Computed values

| Crystal | Space group | Functional | Result |
|---|---|---|---|
| TaNiAl | Amm2 | r²SCAN | hull distance 34 meV/atom; E_coh per atom 5.86 eV atom⁻¹; density of states at the Fermi energy 0.77 per eV per atom; bare linear specific-heat coefficient γ_b 5.43 mJ/(mol K²); calculated density 10.61 g/cm^3; formation energy with SOC -0.457 eV atom⁻¹ |
| Sc4ZnAl3 | R-3m | r²SCAN | hull distance 1 meV/atom; E_coh per atom 4.01 eV atom⁻¹; density of states at the Fermi energy 0.43 per eV per atom; bare linear specific-heat coefficient γ_b 8.16 mJ/(mol K²); calculated density 3.56 g/cm^3 |
| HfFe4Au | F-43m | r²SCAN | hull distance 65 meV/atom; E_coh per atom 4.89 eV atom⁻¹; density of states at the Fermi energy 0.37 per eV per atom; bare linear specific-heat coefficient γ_b 5.28 mJ/(mol K²); calculated density 11.88 g/cm^3; formation energy with SOC -0.164 eV atom⁻¹ |
| Mn2FePt | I-4m2 | r²SCAN | hull distance 99 meV/atom; E_coh per atom 4.53 eV atom⁻¹; density of states at the Fermi energy 0.51 per eV per atom; bare linear specific-heat coefficient γ_b 4.84 mJ/(mol K²); calculated density 10.86 g/cm^3; formation energy with SOC -0.327 eV atom⁻¹ |
| Mg8PdAu2 | Immm | r²SCAN | hull distance 37 meV/atom; E_coh per atom 2.66 eV atom⁻¹; density of states at the Fermi energy 0.32 per eV per atom; bare linear specific-heat coefficient γ_b 8.4 mJ/(mol K²); calculated density 5.51 g/cm^3; formation energy with SOC -0.434 eV atom⁻¹ |
| CsKBiO3 | C2/c | r²SCAN | hull distance 69 meV/atom; E_coh per atom 3.42 eV atom⁻¹; density of states at the Fermi energy 0.18 per eV per atom; bare linear specific-heat coefficient γ_b 2.58 mJ/(mol K²); calculated density 5.42 g/cm^3; formation energy with SOC -1.294 eV atom⁻¹ |
| Sc5O2 | C2/c | r²SCAN | hull distance 47 meV/atom; E_coh per atom 5.48 eV atom⁻¹; density of states at the Fermi energy 0.17 per eV per atom; bare linear specific-heat coefficient γ_b 2.80 mJ/(mol K²); calculated density 3.64 g/cm^3 |
| TiCuGe2 | P4/nmm | r²SCAN | hull distance 21 meV/atom; E_coh per atom 4.43 eV atom⁻¹; density of states at the Fermi energy 0.50 per eV per atom; bare linear specific-heat coefficient γ_b 4.72 mJ/(mol K²); calculated density 7.17 g/cm^3 |